| Crystal | Symmetry | Functional | Result |
|---|---|---|---|
| PdNiSi2 | No. 99 | DFT (PBEsol) | cell volume V (4 atoms) 50.79 Å³; volume per atom 12.70 Å³ |
| calcium nickel nitride | No. 131 | DFT (r2SCAN) | cell volume V (6 atoms) 87.42 Å³ |
| Hf4N4At3Br | No. 42 | r²SCAN+D3(BJ) | cell volume V (Z = 4) 1163 Å³; volume per atom 24.24 Å³ |
| Nb6TeSe | No. 200 | vdW-DF3-opt1 | cell volume V 139.1 Å³; number of atoms in the cell 8 |